{"formula": "Ba₂RhZnN", "sg": "P2₁/m", "xc": "r²SCAN+rVV10", "permittivity at 633 nm (ε1)": 1.7, "permittivity at 633 nm (ε2)": 11}
{"formula": "Ba₂MgAg₆Ga", "sg": "R3̄m", "xc": "r²SCAN", "permittivity at 633 nm (ε1)": -12, "permittivity at 633 nm (ε2)": 12}
{"formula": "CaGaSi", "sg": "P6₃/mmc", "xc": "r²SCAN", "permittivity at 633 nm (ε1)": 12, "permittivity at 633 nm (ε2)": 7.3}
{"formula": "Y4Rh2Cu", "sg": "R-3m", "xc": "r²SCAN", "permittivity at 633 nm (ε1)": -4.8, "permittivity at 633 nm (ε2)": 13}
{"formula": "Ni₄AlGe", "sg": "Pmc2₁", "xc": "r²SCAN", "permittivity at 633 nm (ε1)": -6.3, "permittivity at 633 nm (ε2)": 17}
{"formula": "LaSbO", "sg": "I4/mmm", "xc": "r²SCAN", "permittivity at 633 nm (ε1)": -2.9, "permittivity at 633 nm (ε2)": 1.8}
{"formula": "Ga₇Al", "sg": "Fm3̄m", "xc": "r²SCAN", "permittivity at 633 nm (ε1)": -63, "permittivity at 633 nm (ε2)": 15}
{"formula": "ZrCo2Zn", "sg": "Fm-3m", "xc": "r²SCAN", "permittivity at 633 nm (ε1)": 2.3, "permittivity at 633 nm (ε2)": 22}
{"formula": "TaCo₄Al₃", "sg": "I4/mmm", "xc": "r²SCAN", "permittivity at 633 nm (ε1)": 8.4, "permittivity at 633 nm (ε2)": 16}
{"formula": "NiRuZnSn", "sg": "F4̄3m", "xc": "r²SCAN", "permittivity at 633 nm (ε1)": -4.0, "permittivity at 633 nm (ε2)": 14}
{"formula": "La3Pd7Si4", "sg": "C2/m", "xc": "r²SCAN", "permittivity at 633 nm (ε1)": 3.8, "permittivity at 633 nm (ε2)": 17}
{"formula": "Dy3Pd2Ga9", "sg": "Immm", "xc": "r²SCAN", "permittivity at 633 nm (ε1)": 0.98, "permittivity at 633 nm (ε2)": 35}